Calculated properties

With DFT (r2SCAN), we obtain for MgW3N6 [R3m] an enthalpy of formation of -0.65 eV per atom. With r2SCAN+rVV10, we obtain for Na2SrOsCl8 [P2/m] an enthalpy of formation of -1.66 eV per atom. Calculations on MgGa2SnN4 [I-42m] with r2SCAN+rVV10 yield an enthalpy of formation of -0.59 eV per atom. Calculations on ZrTiBr4 [Cm] with r2SCAN+U+rVV10 yield an enthalpy of formation of -1.40 eV per atom.